Cd$_{2}$HgZnS$_{4}$ [R3m] (+2% [1$\bar{1}$00] uniaxial strain) was studied in r²SCAN, where its lowest ω$_{opt}$(Γ) (< 0 if imaginary) equals 24.43 cm⁻¹.
BaMgSe2O6 [R-3] was studied in SevenNet-0+D3(BJ) (machine-learned potential), where its lowest ω$_{opt}$(Γ) (< 0 if imaginary) equals 64.55 cm⁻¹.
KPtO6I [P312] was studied in r2SCAN+D3(BJ)-ATM, where its lowest ω$_{opt}$(Γ) (< 0 if imaginary) equals 113.6 cm⁻¹, its one-third of the trace of the high-frequency dielectric tensor equals 3.810, its orientationally averaged refractive index in the long-wavelength limit equals 1.952 and its Δn (n$_{e}$ − n$_{o}$) equals -0.558.
ordered Ta$_{0.5}$Nb$_{2.5}$Ir [I4/mmm] was studied in PET-OMat-S (machine-learned potential), where its lowest ω$_{opt}$(Γ) (< 0 if imaginary) equals -58.65 cm⁻¹.
Cr8N [Fm-3m] was studied in r²SCAN, where its lowest ω$_{opt}$(Γ) (< 0 if imaginary) equals 18.72 cm⁻¹.
Within GGA-PBEsol, SmLa$_{2}$O$_{4}$Br [P4/mmm] is found to have a lowest ω$_{opt}$(Γ) (< 0 if imaginary) of 38.49 cm⁻¹.
V$_{3}$AgCu [I4mm] was studied in PET-OMat-S (machine-learned potential), where its lowest ω$_{opt}$(Γ) (< 0 if imaginary) equals 113.1 cm⁻¹.
Within optB88-vdW, N [C222$_{1}$] (under 3 GPa pressure) is found to have a lowest ω$_{opt}$(Γ) (< 0 if imaginary) of 60.38 cm⁻¹.